First-principles data

orthorhombic Al5 Au1 Sc6 in Cmmm | r²SCAN | elastic constant (C44) 81.5 GPa | elastic constant (C55) 85.0 GPa | elastic constant (C66) 17.4 GPa
rhombohedral Ni(NO3)2 (nickel dinitrate) in R-3 | r2SCAN+U | elastic constant (C11) 84.1 GPa | elastic constant (C12) 31.5 GPa | elastic constant (C13) 30.4 GPa | elastic constant (C33) 111 GPa | elastic constant (C44) 18.5 GPa | elastic constant (C14) -6.1 GPa
trigonal C3 Ge2 N3 Ti8 in P-3m1 | r²SCAN | elastic constant (C11) 409 GPa | elastic constant (C12) 117 GPa | elastic constant (C13) 119 GPa | elastic constant (C33) 394 GPa | elastic constant (C44) 157 GPa | elastic constant (C14) 1.4 GPa
FeRh5Pt4 in P4/mmm | r²SCAN | elastic constant (C11) 412 GPa | elastic constant (C12) 155 GPa | elastic constant (C13) 213 GPa | elastic constant (C33) 362 GPa | elastic constant (C44) 129 GPa | elastic constant (C66) 81.1 GPa
monoclinic In2 Se5 in C2/m | r2SCAN+rVV10 | elastic constant (C11) 31.4 GPa | elastic constant (C12) 8.2 GPa | elastic constant (C13) 10.6 GPa | elastic constant (C22) 81.8 GPa | elastic constant (C23) 15.8 GPa | elastic constant (C33) 39.4 GPa
monoclinic Cr1 Ge2 Li1 O6 in C2/c | r2SCAN+U | elastic constant (C44) 59.5 GPa | elastic constant (C55) 73.6 GPa | elastic constant (C66) 77.3 GPa | elastic constant (C15) 20.0 GPa | elastic constant (C25) -5.9 GPa | elastic constant (C35) -2.4 GPa
orthorhombic Ag1 Ca4 Cu1 N2 in Amm2 | r²SCAN | elastic constant (C44) 31.1 GPa | elastic constant (C55) 29.2 GPa | elastic constant (C66) 32.2 GPa
monoclinic Au1 Cs1 I4 O12 in C2 | r²SCAN | elastic constant (C44) 12.8 GPa | elastic constant (C55) 18.9 GPa | elastic constant (C66) 11.0 GPa | elastic constant (C15) 0.4 GPa | elastic constant (C25) -4.8 GPa | elastic constant (C35) 7.8 GPa
trigonal Ba1 Ir1 Ni1 O6 in P312 | r2SCAN+U | elastic constant (C11) 195 GPa | elastic constant (C12) 90.3 GPa | elastic constant (C13) 65.7 GPa | elastic constant (C33) 137 GPa | elastic constant (C44) 35.3 GPa | elastic constant (C15) -15.8 GPa
orthorhombic Ga1 N4 Zr6 in Cmcm | r²SCAN | elastic constant (C44) 97.7 GPa | elastic constant (C55) 122 GPa | elastic constant (C66) 146 GPa
rhombohedral Ge1 In2 Ni1 O6 in R3 | r2SCAN+U | elastic constant (C11) 335 GPa | elastic constant (C12) 160 GPa | elastic constant (C13) 107 GPa | elastic constant (C33) 234 GPa | elastic constant (C44) 77.3 GPa | elastic constant (C14) 9.5 GPa
PtAu2Sn8 in C2/m | r²SCAN | elastic constant (C46) 4.2 GPa
tetragonal Al2 As1 Cu1 Se2 in I-4m2 | r²SCAN | elastic constant (C11) 132 GPa | elastic constant (C12) 32.9 GPa | elastic constant (C13) 57.2 GPa | elastic constant (C33) 101 GPa | elastic constant (C44) 44.3 GPa | elastic constant (C66) 22.1 GPa
triclinic TiO (titanium(II) oxide) in P1 | r2SCAN+U | elastic constant (C45) -15.4 GPa | elastic constant (C46) 5.0 GPa | elastic constant (C56) 2.6 GPa
hexagonal Ba5 Mg18 Si13 in P-62m | r²SCAN | elastic constant (C11) 109 GPa | elastic constant (C12) 28.1 GPa | elastic constant (C13) 23.3 GPa | elastic constant (C33) 110 GPa | elastic constant (C44) 39.1 GPa
monoclinic N2 P1 S3 Y6 in C2/m | r²SCAN | elastic constant (C11) 227 GPa | elastic constant (C12) 42.6 GPa | elastic constant (C13) 52.4 GPa | elastic constant (C22) 208 GPa | elastic constant (C23) 81.9 GPa | elastic constant (C33) 193 GPa
hexagonal Co2 Cu3 Hf3 in P-62m | r²SCAN | elastic constant (C11) 213 GPa | elastic constant (C12) 91.8 GPa | elastic constant (C13) 115 GPa | elastic constant (C33) 215 GPa | elastic constant (C44) 72.7 GPa
NiPd2Sn4 in R-3m | r²SCAN | elastic constant (C11) 148 GPa | elastic constant (C12) 93.7 GPa | elastic constant (C13) 74.5 GPa | elastic constant (C33) 170 GPa | elastic constant (C44) 51.0 GPa | elastic constant (C14) 7.7 GPa
orthorhombic Ni5 P2 Sc1 in Immm | r²SCAN | elastic constant (C11) 274 GPa | elastic constant (C12) 112 GPa | elastic constant (C13) 141 GPa | elastic constant (C22) 386 GPa | elastic constant (C23) 116 GPa | elastic constant (C33) 290 GPa
tetragonal Be1 Hg1 Se2 in P-4m2 | r²SCAN | elastic constant (C11) 101 GPa | elastic constant (C12) 30.3 GPa | elastic constant (C13) 52.3 GPa | elastic constant (C33) 98.6 GPa | elastic constant (C44) 32.3 GPa | elastic constant (C66) 17.3 GPa
Ca6CuGa5 in Cmmm | r²SCAN | elastic constant (C44) 40.0 GPa | elastic constant (C55) 42.2 GPa | elastic constant (C66) 8.7 GPa
orthorhombic Al2 Ge2 La3 in Immm | r²SCAN | elastic constant (C11) 150 GPa | elastic constant (C12) 42.1 GPa | elastic constant (C13) 26.9 GPa | elastic constant (C22) 98.6 GPa | elastic constant (C23) 39.3 GPa | elastic constant (C33) 137 GPa
Sr2EuSbO6 in P21/c | r²SCAN | elastic constant (C46) -4.5 GPa
triclinic Ca5 Co3 O16 Si4 in P-1 | r2SCAN+U | elastic constant (C24) 1.5 GPa | elastic constant (C25) -5.8 GPa | elastic constant (C26) 1.1 GPa | elastic constant (C34) 1.0 GPa | elastic constant (C35) 4.8 GPa | elastic constant (C36) -2.0 GPa
hydrohalite (NaCl·2H2O) | r2SCAN+rVV10 | elastic constant (C46) -1.2 GPa
NbV6Mo5 in Cmmm | r²SCAN | elastic constant (C11) 282 GPa | elastic constant (C12) 233 GPa | elastic constant (C13) 160 GPa | elastic constant (C22) 284 GPa | elastic constant (C23) 160 GPa | elastic constant (C33) 356 GPa
monoclinic Al11 Fe1 Sr1 in C2/m | r²SCAN | elastic constant (C11) 155 GPa | elastic constant (C12) 42.6 GPa | elastic constant (C13) 52.9 GPa | elastic constant (C22) 150 GPa | elastic constant (C23) 55.8 GPa | elastic constant (C33) 96.4 GPa
tetragonal Bi2 Ge1 La7 N2 in I4/mmm | r2SCAN+rVV10 | elastic constant (C11) 124 GPa | elastic constant (C12) 30.9 GPa | elastic constant (C13) 37.1 GPa | elastic constant (C33) 127 GPa | elastic constant (C44) 24.3 GPa | elastic constant (C66) 35.4 GPa
monoclinic K4W2O6S2·3H2O in C2/c | r²SCAN | elastic constant (C46) 0.5 GPa
monoclinic Ba1 O8 P2 Pd1 in C2/m | r²SCAN | elastic constant (C11) 107 GPa | elastic constant (C12) 41.5 GPa | elastic constant (C13) 26.9 GPa | elastic constant (C22) 213 GPa | elastic constant (C23) 79.0 GPa | elastic constant (C33) 130 GPa
orthorhombic Mo3 Si3 W2 in Ibam | r²SCAN | elastic constant (C11) 477 GPa | elastic constant (C12) 193 GPa | elastic constant (C13) 162 GPa | elastic constant (C22) 481 GPa | elastic constant (C23) 166 GPa | elastic constant (C33) 434 GPa
monoclinic Ni1 S3 Sr1 Ti1 in P2_1/m | r²SCAN | elastic constant (C11) 95.1 GPa | elastic constant (C12) 43.5 GPa | elastic constant (C13) 55.7 GPa | elastic constant (C22) 153 GPa | elastic constant (C23) 43.5 GPa | elastic constant (C33) 129 GPa